{"compound": "cesium dibromoiodide", "space_group": "P63/mmc", "method": "BEEF-vdW", "remark": "doubtful: it relaxed to a cell whose proportions differ from the given one's by over 8%", "unit cell volume (Z = 2) [Å³]": 514.9}
{"compound": "ZnCu2GeSe2STe", "space_group": "P1", "method": "PET-MAD-S 1.6 (machine-learned potential)", "unit cell volume [Å³]": 177.7, "number of atoms in the cell": 8, "volume per atom [Å³]": 22.22}